First-principles data

Within r2SCAN, ScTaRu (space group I4/mmm) is found to have a field gradient Vzz (Sc) of 0.44 ×10²¹ V/m², a field gradient's asymmetry (Sc) of 0.00, a quadrupole coupling size (Sc) of 2.36 MHz, a highest NQR line (Sc) of 0.506 MHz, a field gradient Vzz (Ta) of 4.61 ×10²¹ V/m² and a field gradient's asymmetry (Ta) of 0.00.

Cu3Pd7 (space group C2/m) was studied in r2SCAN, where its electrons per atom (filled shells, Pd 4d) equals 9.3, its band centre from the Fermi level (filled shells, Pd 4d) equals -2.64 eV, its electrons per atom (filled shells, Cu 3d) equals 9.8 and its band centre from the Fermi level (filled shells, Cu 3d) equals -2.06 eV.

Within r2SCAN+rVV10, MnCd2Te3 (space group P3m1) is found to have a formation energy of -0.5 eV per atom.

Within r2SCAN, a neutral vacant O site (VO) in BaGaBO3F2 (space group P63/m) (O-rich limit) is found to have a formation energy of 5.4 eV.

the IrO2(100)/MgSb2O6(100) interface was studied in r2SCAN+rVV10, where its shortest distance across equals 1.99 Å and its interface dipole equals -0.445 eV.

FeY2C2 (space group C2/m) ((001) in-plane biaxial strain of +3%) was studied in PET-OMat-S (machine-learned potential), where its energy relative to the unstrained cell equals 19.44 meV/atom and its mean in-plane stress, positive in tension equals 6.311 GPa.

Within r2SCAN with HSE06 band edges, antisite Sn on the Mg sublattice (SnMg) in SnMgN2 (space group I-42d) (equilibrated with the crystal's decomposition phases) (remark: further charges may be stable) is found to have a formation energy with Fermi level at valence band top (charge +2) of -2.57 eV and a formation energy with Fermi level at valence band top (charge 0) of 1.64 eV.

Within r2SCAN+U, Cu2GeO4 (space group I41/a) is found to have a shear modulus of 44 GPa and a Young's modulus of 116 GPa.